Computed values

formula  space group  theory  result
Sc-Pd-Cu compound Sc2PdCu  P4/mmm, No. 123  PET-OMAD-S (machine-learned potential)  unit-cell volume 67.80 Å³; number of formula units Z 1
magnesium mercury arsenide (Mg2HgAs2)  P3m1, No. 156  r2SCAN+rVV10  conventional cell volume 107.4 Å³; number of formula units Z 1; volume per atom 21.49 Å³
WMoS2Se2  Cm  PET-OMAD-S+D3(BJ) (machine-learned potential)  conventional cell volume 421.1 Å³; number of formula units Z 4
Ba2CN2Br2  C2/m  r2SCAN+SOC  cell volume (Z = 2) 375.6 Å³
wurtzite aluminum phosphide  P6_3mc, No. 186  PBE+D3  volume of the unit cell (4 atoms) 82.19 Å³; volume per atom 20.55 Å³
Sc-Zr-Bi compound ScZrBi  I4/mmm, No. 139  r²SCAN  unit cell volume 291.4 Å³; number of atoms in the cell 12
sodium calcium tantalum nitride (NaCaTa2N4)  P2/m, No. 10  PET-MAD-S 1.6 (machine-learned potential)  unit cell volume 95.17 Å³; number of formula units Z 1
ordered Cs0.5Li0.5F  P4/mmm, No. 123  GGA-PBE  unit cell volume 88.14 Å³; number of atoms in the cell 4; volume per atom 22.03 Å³
thallium gallium diselenide  I4/mcm, No. 140  r2SCAN+rVV10  volume of the unit cell 414.6 Å³; number of atoms in the cell 16
Fr2NaInF6  Fm-3m  HSE  unit-cell volume 752.2 Å³; number of atoms in the cell 40
tantalum silicide (TaSi)  P2_13, No. 198  GGA-PBEsol  conventional cell volume 124.8 Å³; number of formula units Z 4
Ir2ZnGa  P4/mmm  r²SCAN  unit-cell volume 54.51 Å³; number of formula units Z 1; volume per atom 13.63 Å³
BiSbTe3  C2/m  PBE+D3(BJ)  unit cell volume (Z = 4) 647.3 Å³; volume per atom 32.37 Å³
Ir-Cu compound IrCu  R-3m, No. 166  LDA  unit cell volume (hexagonal axes) 75.78 Å³; number of atoms in the cell 6
AgCuZn2  P4/mmm  GGA-PBE  volume of the conventional unit cell (Z = 1) 58.46 Å³
Cu-Rh-Co-Al compound Cu3RhCo2Al6  Cmmm, No. 65  GGA-PBEsol  unit-cell volume 298.4 Å³; number of formula units Z 2
cubic strontium fluoride  Fm-3m, No. 225  PET-OMat-S (machine-learned potential)  volume of the unit cell 201.8 Å³; number of atoms in the cell 12
rhombohedral tungsten disulfide  -  r2SCAN+D3(BJ)  volume of the unit cell (hexagonal axes) 161.6 Å³; number of atoms in the cell 9
Cs2AgAuTiS4  C222, No. 21  GGA-PBEsol  conventional cell volume 475.7 Å³; number of formula units Z 2
Pt4GeSi3  Pm, No. 6  LDA  cell volume 120.6 Å³; number of formula units Z 1
Ir-Al compound IrAl3  Pm-3n, No. 223  TM  cell volume (Z = 2) 114.0 Å³
Ni-Cu compound NiCu2  P-3m1, No. 164  r²SCAN  cell volume V 33.17 Å³; number of formula units Z 1; volume per atom 11.06 Å³
D022 vanadium trialuminide  I4/mmm, No. 139  AM05  unit-cell volume 115.1 Å³; number of atoms in the cell 8
ordered GaP0.4As0.6  R3m, No. 160  GGA-PBEsol  unit cell volume (hexagonal axes, 30 atoms) 648.0 Å³